{"compound": "In₄PAs₂Sb", "space_group": "Pmm2, no. 25", "method": "PET-OMat-S (machine-learned potential)", "unit-cell volume (8 atoms) [Å³]": 243.2, "volume per atom [Å³]": 30.40}
{"compound": "Ti₄WC₅", "space_group": "I4/m, no. 87", "method": "DFT (r2SCAN)", "volume of the conventional unit cell (Z = 2) [Å³]": 202.2, "volume per atom [Å³]": 10.11}
{"compound": "TiMoC2", "space_group": "R3m", "method": "BLYP", "volume of the conventional unit cell (hexagonal axes) [Å³]": 128.7, "number of atoms in the cell": 12}
{"compound": "Y₃NTe₃", "space_group": "P6̄2m, no. 189", "method": "DFT-PBE", "cell volume V (Z = 1) [Å³]": 200.2, "volume per atom [Å³]": 28.59}
{"compound": "SrPbCu₄O₄", "space_group": "I4̄m2, no. 119", "method": "WC", "unit cell volume [Å³]": 290.1, "number of atoms in the cell": 20, "volume per atom [Å³]": 14.50}
{"compound": "Ta₅Nb₄Pd", "space_group": "P4/mmm, no. 123", "method": "r2SCAN+SOC", "cell volume (Z = 1) [Å³]": 176.9, "volume per atom [Å³]": 17.69}
{"compound": "Mo₃CrAl₂C₂", "space_group": "P3m1, no. 156", "method": "DFT (r2SCAN)", "volume of the unit cell [Å³]": 101.4, "number of formula units Z": 1}
{"compound": "Mg₃HgIr₂Cu₆", "space_group": "R3m, no. 160", "method": "PET-MAD-S 1.6 (machine-learned potential)", "cell volume V (hexagonal axes) [Å³]": 524.1, "number of formula units Z": 3}
{"compound": "YPdCu₄", "space_group": "R3m, no. 160", "method": "r2SCAN-L", "unit cell volume (hexagonal axes) [Å³]": 274.1, "number of formula units Z": 3}
{"compound": "Ru2Ir4CoCu", "space_group": "C222", "method": "DFT-PBEsol", "conventional cell volume [Å³]": 209.9, "number of atoms in the cell": 16, "volume per atom [Å³]": 13.12}
{"compound": "Ti₅Al", "space_group": "Cmmm, no. 65", "method": "TM", "unit cell volume [Å³]": 200.1, "number of formula units Z": 2}
{"compound": "In₂GaAs₃", "space_group": "P3m1, no. 156", "method": "SevenNet-l3i5 (machine-learned potential)", "unit-cell volume (6 atoms) [Å³]": 166.3}
{"compound": "TiCoRhGe", "space_group": "F-43m", "method": "DFT (r2SCAN)", "volume of the unit cell (16 atoms) [Å³]": 215.0}
{"compound": "Ca₂RuTaO₆", "space_group": "P4/mmm, no. 123", "method": "MACE-MPA-0 (machine-learned potential)", "conventional cell volume (10 atoms) [Å³]": 127.7}
{"compound": "Ca₂Ag₆Al₃", "space_group": "R3̄c, no. 167", "method": "DFT (r2SCAN)", "cell volume V (hexagonal axes, 66 atoms) [Å³]": 1329}
{"compound": "Cs₂MnF₆", "space_group": "Fm3̄m, no. 225", "method": "DFT-PBEsol", "unit cell volume (36 atoms) [Å³]": 702.1}
{"compound": "Sc₂NbB₆", "space_group": "P6/mmm, no. 191", "method": "SCAN+rVV10", "conventional cell volume [Å³]": 86.00, "number of formula units Z": 1, "volume per atom [Å³]": 9.555}
{"compound": "In2GaP3", "space_group": "P3m1", "method": "GFN1-xTB (tight binding)", "unit cell volume [Å³]": 149.2, "number of atoms in the cell": 6}
{"compound": "BaCaF2Cl2", "space_group": "Imma", "method": "WC", "volume of the unit cell [Å³]": 485.4, "number of formula units Z": 4}
{"compound": "In₆GaP₄As₃", "space_group": "R3m, no. 160", "method": "r2SCAN+D3(BJ)-ATM", "conventional cell volume (hexagonal axes, Z = 3) [Å³]": 1084}
{"compound": "Sc₂YN₃", "space_group": "Immm, no. 71", "method": "PET-OMAD-S (machine-learned potential)", "cell volume V [Å³]": 146.6, "number of atoms in the cell": 12, "volume per atom [Å³]": 12.21}
{"compound": "LiNbSe3", "space_group": "R-3c", "method": "DFT (r2SCAN)", "volume of the unit cell (hexagonal axes) [Å³]": 678.1, "number of formula units Z": 6}
{"compound": "CdScSbS", "space_group": "R3m, no. 160", "method": "MACE-MPA-0 (machine-learned potential)", "unit cell volume (hexagonal axes) [Å³]": 371.4, "number of atoms in the cell": 12}
{"compound": "L10 TiGa", "space_group": "P4/mmm, no. 123", "method": "r2SCAN+rVV10", "unit cell volume (Z = 1) [Å³]": 30.58, "volume per atom [Å³]": 15.29}
{"compound": "SiS₂", "space_group": "P2₁/c, no. 14", "method": "PET-OMAD-S+D3(BJ) (machine-learned potential)", "unit cell volume [Å³]": 250.6, "number of atoms in the cell": 12}
{"compound": "Lu6AsS4", "space_group": "Cmcm", "method": "SevenNet-l3i5 (machine-learned potential)", "volume of the unit cell (Z = 4) [Å³]": 919.7}
{"compound": "HfZr₂Fe₉", "space_group": "R3̄m, no. 166", "method": "DFT-PBEsol", "unit cell volume (hexagonal axes) [Å³]": 467.9, "number of formula units Z": 3}
{"compound": "Li3Nb3TeO12", "space_group": "P1", "method": "DFT (r2SCAN)", "unit cell volume [Å³]": 208.2, "number of formula units Z": 1}
{"compound": "Ca₂RuO₄", "space_group": "Cmce, no. 64", "method": "DFT-PBEsol", "remark": "doubtful", "unit-cell volume (28 atoms) [Å³]": 340.4}
{"compound": "Bi₄SeS₃Cl₄", "space_group": "Pm, no. 6", "method": "PET-OMat-S+D3(BJ) (machine-learned potential)", "conventional cell volume (Z = 1) [Å³]": 311.3, "volume per atom [Å³]": 25.94}
{"compound": "HfPtSi₂", "space_group": "Pmc2₁, no. 26", "method": "PET-MAD-S 1.6 (machine-learned potential)", "unit cell volume (8 atoms) [Å³]": 130.4}
{"compound": "PdCd7", "space_group": "Pmm2", "method": "DFT-PBE", "cell volume [Å³]": 165.1, "number of formula units Z": 1, "volume per atom [Å³]": 20.64}